Calculated properties

LiGaS2 in Pna21
functional: r²SCAN+rVV10
crystallographic density D$_{x}$: 2.95 g/cc
ΔE vs. competing phases: -97 meV atom⁻¹
atomisation energy per atom: 3.89 eV per atom
measured: density 2.94 g/cm³ (calculated X-ray density)

Br3 Pb1 Rb1 in #62
functional: r²SCAN+rVV10
crystallographic density D$_{x}$: 5.11 g/cc
ΔE vs. competing phases: 2 meV atom⁻¹
atomisation energy per atom: 3.13 eV per atom

Ag1 Sc1 Se2 in #166, spin-unpolarized
functional: r²SCAN+rVV10
crystallographic density D$_{x}$: 4.98 g/cc
atomisation energy per atom: 4.39 eV per atom
measured: Ag1 Sc1 Se2 (orthorhombic, AgErSe2 type, P212121): density 5.33 g/cm³ (X-ray density)

K2Au2P2Se6 in C2/m
functional: optB86b-vdW
crystallographic density D$_{x}$: 5.21 g/cc
ΔE vs. competing phases: -5 meV atom⁻¹

Co1 Sc2 in #140
functional: PBE
crystallographic density D$_{x}$: 4.42 g/cc
ΔE vs. competing phases: 17 meV atom⁻¹
atomisation energy per atom: 4.68 eV per atom
DOS at the Fermi level: 1.23 per eV per atom

Na2 O7 Sr1 Ta2 in #107
functional: r2SCAN
crystallographic density D$_{x}$: 6.33 g/cc
atomisation energy per atom: 6.24 eV per atom

LuCoPb in P-62m
functional: r2SCAN
crystallographic density D$_{x}$: 12.17 g/cc
ΔE vs. competing phases: 149 meV atom⁻¹
atomisation energy per atom: 4.15 eV per atom
DOS at the Fermi level: 0.49 per eV per atom

Co1 Li1 N1 in #51
functional: r2SCAN
crystallographic density D$_{x}$: 4.14 g/cc
ΔE vs. competing phases: 88 meV atom⁻¹
atomisation energy per atom: 3.88 eV per atom

Ac1 Al1 O3 in #221
functional: r2SCAN
crystallographic density D$_{x}$: 8.70 g/cc
ΔE vs. competing phases: -112 meV atom⁻¹
atomisation energy per atom: 6.72 eV per atom

Fe2 Li4 O9 Zr2 in #51
functional: r²SCAN+U
crystallographic density D$_{x}$: 4.15 g/cc
ΔE vs. competing phases: 20 meV atom⁻¹

Ga5 Ni6 Pa3 in #71
functional: r2SCAN
crystallographic density D$_{x}$: 10.73 g/cc
atomisation energy per atom: 4.83 eV per atom
DOS at the Fermi level: 0.601 per eV per atom

Ba2 Co2 O5 in #15
functional: r²SCAN+U
crystallographic density D$_{x}$: 5.97 g/cc

Ge2 Ir2 U1 in #129
functional: r2SCAN
crystallographic density D$_{x}$: 14.21 g/cc
ΔE vs. competing phases: -15 meV atom⁻¹
atomisation energy per atom: 6.14 eV per atom
DOS at the Fermi level: 0.65 per eV per atom

Yb2Hg in Pnma
functional: r2SCAN
crystallographic density D$_{x}$: 10.74 g/cc
ΔE vs. competing phases: -28 meV atom⁻¹
atomisation energy per atom: 1.97 eV per atom
DOS at the Fermi level: 1.31 per eV per atom

MoPt2-type VPt$_{2}$ in #71
functional: r2SCAN
crystallographic density D$_{x}$: 16.95 g/cc

Ba2BeIrO6 in P-3m1
functional: r2SCAN
crystallographic density D$_{x}$: 6.98 g/cc
atomisation energy per atom: 5.35 eV per atom

Al6 Cu1 in #63
functional: r2SCAN
crystallographic density D$_{x}$: 3.41 g/cc
ΔE vs. competing phases: 104 meV atom⁻¹
atomisation energy per atom: 3.62 eV per atom
DOS at the Fermi level: 0.38 per eV per atom

H2 Ti1 in #186
functional: PBE
crystallographic density D$_{x}$: 3.74 g/cc
ΔE vs. competing phases: 93 meV atom⁻¹
atomisation energy per atom: 3.67 eV per atom
DOS at the Fermi level: 0.30 per eV per atom
measured: H2 Ti1 (phase not stated): density 3.752 g/cm³ (298 K), cohesive energy 3.59 eV per atom

Al1 Na1 Se2 in #122
functional: r2SCAN
crystallographic density D$_{x}$: 3.30 g/cc
ΔE vs. competing phases: -61 meV atom⁻¹
atomisation energy per atom: 3.66 eV per atom

NaOH·2H$_{2}$O in #99
functional: r²SCAN+rVV10
crystallographic density D$_{x}$: 1.71 g/cc
ΔE vs. competing phases: 28 meV atom⁻¹
atomisation energy per atom: 3.57 eV per atom

Al2 Cs1 F7 in #123
functional: r2SCAN
crystallographic density D$_{x}$: 3.84 g/cc
ΔE vs. competing phases: 56 meV atom⁻¹
atomisation energy per atom: 5.09 eV per atom

Co1 Fe5 O8 in #216
functional: r²SCAN+U
crystallographic density D$_{x}$: 5.09 g/cc
ΔE vs. competing phases: 19 meV atom⁻¹

Al1 Ge1 La1 in #105
functional: r2SCAN
crystallographic density D$_{x}$: 5.61 g/cc
ΔE vs. competing phases: 9 meV atom⁻¹
atomisation energy per atom: 4.59 eV per atom
DOS at the Fermi level: 0.16 per eV per atom

B6 H6 Ti5 in #187
functional: PBE
crystallographic density D$_{x}$: 4.18 g/cc
ΔE vs. competing phases: 99 meV atom⁻¹
atomisation energy per atom: 5.20 eV per atom
DOS at the Fermi level: 0.28 per eV per atom

K2 O4 Rb2 Ru1 in #12
functional: r2SCAN
crystallographic density D$_{x}$: 3.81 g/cc
atomisation energy per atom: 3.69 eV per atom

Br1 Cl4 Cs1 in #2
functional: r²SCAN+rVV10
crystallographic density D$_{x}$: 3.15 g/cc
ΔE vs. competing phases: 8 meV atom⁻¹
atomisation energy per atom: 2.20 eV per atom

Cl2 O4 Sr1 in #68
functional: r²SCAN+rVV10
crystallographic density D$_{x}$: 3.43 g/cc
ΔE vs. competing phases: 279 meV atom⁻¹
atomisation energy per atom: 3.30 eV per atom
measured: Cl2 O4 Sr1 (phase not stated): density 3.23 g/cm³ (298 K)

Ba5 F4 Po3 in #123
functional: r²SCAN+rVV10
crystallographic density D$_{x}$: 6.53 g/cc
ΔE vs. competing phases: 23 meV atom⁻¹
atomisation energy per atom: 4.88 eV per atom

Ce1 Li3 Sb2 in #164
functional: r2SCAN
crystallographic density D$_{x}$: 4.90 g/cc
ΔE vs. competing phases: -31 meV atom⁻¹
atomisation energy per atom: 3.30 eV per atom

Hf9Re2Al3 in P63/mmc
functional: r2SCAN
crystallographic density D$_{x}$: 12.38 g/cc
ΔE vs. competing phases: 108 meV atom⁻¹
atomisation energy per atom: 6.18 eV per atom
DOS at the Fermi level: 0.70 per eV per atom

As1 Fe1 Hg1 K1 in #129
functional: r2SCAN
crystallographic density D$_{x}$: 6.10 g/cc
atomisation energy per atom: 2.55 eV per atom
DOS at the Fermi level: 0.55 per eV per atom

Cl3 F3 K3 Ti1 in #35
functional: r²SCAN+U
crystallographic density D$_{x}$: 2.42 g/cc
ΔE vs. competing phases: 59 meV atom⁻¹